First-principles data

| Formula | Space group | System | Method | Remark | Result |
|---|---|---|---|---|---|
| Mn3BC | Cmcm | double counting: fixed, bands: pbesol, kelvin: 600 | PBEsol+DMFT at 600 K with a fixed double counting, paramagnetic | - | paramagnet's gap by DMFT 0.0 eV; mass enhancement by DMFT 3.65; electronic heat capacity coefficient γ by DMFT, per formula unit 70.0 mJ/(mol K²); paramagnet's largest lasting local moment along one axis by DMFT 1.73 μB; largest instantaneous local moment along one axis by DMFT 2.54 μB |
| hexagonal PtSn (10-10) grown on hexagonal PdTe (10-10) | - | - | r²SCAN+rVV10 | - | work of separation 1.74 J/m²; shortest distance across 2.76 Å; contact potential -0.471 eV |
| Zr2Ti2SbAs | I4mm | - | DFT (r2SCAN) | - | absorption of a small sphere in water (400 to 700 nm) 17 μm²/μm³; absorption of a small sphere in water (700 to 1350 nm) 5.5 μm²/μm³ |
| C22H12Se2 | P1 | - | HSE06+D3(BJ) | doubtful | electron effective mass 1.90 m_e |
| BaSrW2O8 | I-4 | - | DFT-PBEsol | without LO-TO splitting | highest zone-center phonon 920 cm-1 |
| B2Al2NP3 | P3m1 | under uniaxial strain of +0.5% in the [11-20] direction | hybrid DFT (HSE06) | - | computed band gap 0.47 eV |
| TiV2CN2 | I4mm | - | LDA (VWN) | - | density of states within about 0.2 eV of the Fermi level 0.557 states/eV per atom |
| C12H13NO6 | P-1 | - | r²SCAN+rVV10 | - | field gradient Vzz (N) -4.82 ×10²¹ V/m²; field gradient's asymmetry (N) 0.60; quadrupole coupling size (N) 2.38 MHz; highest NQR line (N) 2.14 MHz |
| Ag3Pt5 | Amm2 | - | DFT (LDA) | doubtful: it includes the strain energy of another functional's geometry | formation energy 0.08 eV/atom |
| MnCrS4 | C2/m | - | r²SCAN+rVV10 | - | plasma frequency 2.54 eV; rms Fermi velocity 3.53 ×10⁵ m/s; resistivity times mean free path 28.4 ×10⁻¹⁶ Ω m²; lowest plasma frequency 2.17 eV; highest plasma frequency 2.88 eV; resistivity times mean free path along best axis 21.4 ×10⁻¹⁶ Ω m² |
| tetragonal LuVO4 (100) with a tetragonal Ti5Si4 (100) overlayer | - | - | r²SCAN+rVV10 with HSE06 band edges | this method failed a lab check: a barrier's change between two metals on one substrate | electron barrier 0.50 eV; hole barrier 3.92 eV |
| VMo2S4Te2 | P3m1 | - | r²SCAN+D3(BJ) | - | magnetic moment 0.12 μB/atom |
| Rb2InBr5 | I4mm | - | hybrid DFT (HSE06) | - | computed least direct gap 3.64 eV; computed band gap with spin-orbit coupling 3.43 eV |
| rhombohedral BiAlO3 | - | bismuth vacancy defect | r²SCAN with HSE06 band edges | - | emission width at 300 K (electron capture at charge -2) 0.67 eV |
| Mg5Ir6Si | Immm | - | DFT (r2SCAN) | - | interband ε2 (0.5 eV) 66; interband ε2 (0.75 eV) 29; interband ε2 (1 eV) 13; interband ε2 (1.25 eV) 7.2; interband ε2 (1.5 eV) 6.9; interband ε2 (2 eV) 12 |
| trigonal AgScSe2 (10-10) grown on cubic CaF2 (111) | - | - | r²SCAN+rVV10 | - | work of separation 0.69 J/m²; shortest distance across 2.01 Å; interface dipole 1.44 eV |